Calculated properties

We ran r2SCAN meta-GGA on Cs2InBr5 (I4mm) and found that its unit cell volume is 673.1 Å³ and its number of atoms in the cell is 16.
We ran Stillinger-Weber (force field) on Hg8S4Te3Se (P3m1) and found that its unit cell volume is 453.9 Å³ and its number of atoms in the cell is 16.
When MnP-type ZrTe (Pnma) is calculated with DFT (PBEsol), the unit cell volume is 189.8 Å³ and the number of formula units Z is 4.
When LiIO4 (P21/c) is calculated with rev-vdW-DF2, the unit cell volume is 136.0 Å³ and the number of atoms in the cell is 12.
We ran DFT (PBEsol) on Ga3In2As4Sb (Imm2) and found that its unit cell volume (20 atoms) is 519.4 Å³.
We ran r²SCAN+U on MnSi2O6 (P4_2/mnm) and found that its unit cell volume is 148.9 Å³, its number of formula units Z is 2 and its volume per atom is 8.270 Å³.
We ran r²SCAN+rVV10 on Cs2AuScI6 (Fm-3m) and found that its unit cell volume (40 atoms) is 1604 Å³.
When AgCu2CoF8 (P1) is calculated with r²SCAN+U+rVV10, the unit cell volume is 140.8 Å³, the number of formula units Z is 1 and the volume per atom is 11.73 Å³.